Calculated properties

crystal; space group; theory; remark; result; experiment
non-crystalline Hf0.64Si0.36O2; -; r2SCAN+rVV10; a learned potential made the glass; "S_vib(300 K) 2.19 k_B per atom; phonon zero-point energy 80.7 meV atom⁻¹"; -
Ac-Tl-Al compound Ac5TlAl5; P-6m2, #187; r²SCAN; -; "ΔE_hull 25 meV atom⁻¹; atomisation energy per atom 3.82 eV atom⁻¹; density of states at the Fermi level 0.66 per eV per atom; Sommerfeld constant without mass enhancement 17.1 mJ/(mol K²); ρ 7.56 g/cm^3; formation energy per atom including spin-orbit coupling -0.403 eV atom⁻¹"; -
Hf4CP2N; P-3m1, #164; r²SCAN; -; "ΔE_hull 97 meV atom⁻¹; atomisation energy per atom 6.98 eV atom⁻¹; density of states at the Fermi level 0.33 per eV per atom; Sommerfeld constant without mass enhancement 6.16 mJ/(mol K²); ρ 11.2 g/cm^3; formation energy per atom including spin-orbit coupling -1.403 eV atom⁻¹"; -
LaTiAs2; R-3m; r²SCAN; -; "ΔE_hull 125 meV atom⁻¹; atomisation energy per atom 4.91 eV atom⁻¹; density of states at the Fermi level 0.46 per eV per atom; Sommerfeld constant without mass enhancement 4.36 mJ/(mol K²); ρ 6.16 g/cm^3"; -
Pd-Sn compound Pd3Sn2; Ibam, #72; r²SCAN; -; "ΔE_hull 95 meV atom⁻¹; atomisation energy per atom 4.19 eV atom⁻¹; density of states at the Fermi level 0.41 per eV per atom; Sommerfeld constant without mass enhancement 4.85 mJ/(mol K²); ρ 9.86 g/cm^3; formation energy per atom including spin-orbit coupling -0.418 eV atom⁻¹"; Pd3Sn2 (stannopalladinite): density 10.2 g/cm³
non-crystalline Si0.73La0.27O1.865; -; r2SCAN+rVV10; a learned potential made the glass; "S_vib(300 K) 2.07 k_B per atom; phonon zero-point energy 91.4 meV atom⁻¹"; -
lanthanum rhodium germanide (La4Rh3Ge); Pmm2, #25; r²SCAN; -; "ΔE_hull 64 meV atom⁻¹; atomisation energy per atom 5.30 eV atom⁻¹; density of states at the Fermi level 0.54 per eV per atom; Sommerfeld constant without mass enhancement 10.16 mJ/(mol K²); ρ 7.93 g/cm^3"; -
Sc-Cu-Au compound ScCu6Au6; Immm, #71; r²SCAN; -; "ΔE_hull 35 meV atom⁻¹; atomisation energy per atom 3.90 eV atom⁻¹; density of states at the Fermi level 0.36 per eV per atom; Sommerfeld constant without mass enhancement 10.9 mJ/(mol K²); ρ 13.51 g/cm^3; formation energy per atom including spin-orbit coupling -0.222 eV atom⁻¹"; -
Ni-Pd-Ag compound NiPd4Ag2; Cmmm, #65; r²SCAN; -; "ΔE_hull 44 meV atom⁻¹; atomisation energy per atom 3.84 eV atom⁻¹; density of states at the Fermi level 0.55 per eV per atom; Sommerfeld constant without mass enhancement 9.03 mJ/(mol K²); ρ 10.91 g/cm^3"; -
CaGeSi; R-3m, #166; r²SCAN; -; "ΔE_hull 21 meV atom⁻¹; atomisation energy per atom 4.03 eV atom⁻¹; density of states at the Fermi level 0.17 per eV per atom; Sommerfeld constant without mass enhancement 1.23 mJ/(mol K²); ρ 3.37 g/cm^3"; -
Co-Ni-Pt compound Co2Ni3Pt3; Immm, #71; r²SCAN; -; "ΔE_hull 11 meV atom⁻¹; atomisation energy per atom 5.17 eV atom⁻¹; density of states at the Fermi level 0.86 per eV per atom; Sommerfeld constant without mass enhancement 16.16 mJ/(mol K²); ρ 14.54 g/cm^3; formation energy per atom including spin-orbit coupling -0.108 eV atom⁻¹"; -
TiTaMn; Imma; r²SCAN; -; "ΔE_hull 123 meV atom⁻¹; atomisation energy per atom 5.26 eV atom⁻¹; density of states at the Fermi level 0.54 per eV per atom; Sommerfeld constant without mass enhancement 3.81 mJ/(mol K²); ρ 9.78 g/cm^3; formation energy per atom including spin-orbit coupling 0.028 eV atom⁻¹"; -
Nb-Fe-Pd compound Nb2FePd9; P4/mmm, #123; r²SCAN; -; "ΔE_hull 27 meV atom⁻¹; atomisation energy per atom 4.86 eV atom⁻¹; density of states at the Fermi level 0.30 per eV per atom; Sommerfeld constant without mass enhancement 8.5 mJ/(mol K²); ρ 11.03 g/cm^3"; -
Mo-Cu-Al compound MoCuAl2; P4/mmm, #123; PBEsol+DMFT; -; Sommerfeld parameter γ 8.604 mJ/(mol K²); -
GaSiCN; P3m1, #156; PET-OMAD-S (machine-learned potential); -; S_298.15 50.76 J/(mol K); -
Co-Ni-Cu compound Co4Ni3Cu; P2/m, #10; PBEsol+DMFT; -; Sommerfeld parameter γ 142.24 mJ/(mol K²); -